Calculated properties

Co6 Fe1 Ni1 Pt2 (No. 38) by DFT (r2SCAN) -> DOS within ~0.2 eV of EF 0.814 states/eV per atom, spin polarisation in the vicinity of the Fermi level -62.92 %, maximum spin magnetic moment on a single atom 3.142 μ_B
UBiTe (P4/nmm), +2% biaxial strain in the (001) plane by DFT (r2SCAN) -> DOS within ~0.2 eV of EF 0.868 states/eV per atom, spin polarisation in the vicinity of the Fermi level 78.90 %, maximum spin magnetic moment on a single atom 2.720 μ_B, strain energy Es 10.76 meV/atom, average in-plane stress (σxx + σyy)/2 (tensile > 0) 2.620 GPa
NiAs-type AlAs (P63/mmc), +2% uniaxial strain along [0001], other dimensions held by AM05 -> DOS within ~0.2 eV of EF 0.230 states/eV per atom, Fermi velocity averaged over the Fermi surface 6.191 10⁵ m/s, strain energy Es 2.818 meV/atom, σ (uniaxial, tension positive) 2.826 GPa
Co1 Hf1 Ni1 Si3 (No. 160), P = 4 GPa by DFT-PBEsol -> DOS within ~0.2 eV of EF 0.349 states/eV per atom
Cr1 Ta2 (No. 139), uniaxial strain ∥ [110]: +1%, transverse dimensions constant by hybrid DFT (HSE06) -> DOS within ~0.2 eV of EF 0.847 states/eV per atom, Fermi velocity averaged over the Fermi surface 4.190 10⁵ m/s, strain energy Es 1.420 meV/atom, σ (uniaxial, tension positive) 2.787 GPa
C15 TiCo2 (No. 227) by SG4 -> DOS within ~0.2 eV of EF 1.389 states/eV per atom
N5 Si1 Zr4 (No. 166) by WC (remark: doubtful) -> DOS within ~0.2 eV of EF 0.365 states/eV per atom
Ag1 Ir2 La2 (No. 71) by DFT (r2SCAN) -> DOS within ~0.2 eV of EF 0.642 states/eV per atom, direction-averaged ωp 3.722 eV, directionally averaged resistivity–mean free path product 17.81 10⁻¹⁶ Ω m²
Cu1 Nb2 Se6 (No. 12) by r²SCAN+rVV10 -> DOS within ~0.2 eV of EF 0.380 states/eV per atom
Mn5 Nb1 V4(110) surface (No. 123), 8.1 Å thick by DFT (r2SCAN) (remark: doubtful) -> DOS within ~0.2 eV of EF 0.582 states/eV per atom, spin polarisation in the vicinity of the Fermi level -14.11 %, maximum spin magnetic moment on a single atom 3.222 μ_B
F4 Nb1 (No. 139), sheet, thickness 1 layer by r²SCAN+rVV10 -> DOS within ~0.2 eV of EF 0.318 states/eV per atom
C1 Si7 (No. 115) by GFN1-xTB (tight binding) -> DOS within ~0.2 eV of EF 0.041 states/eV per atom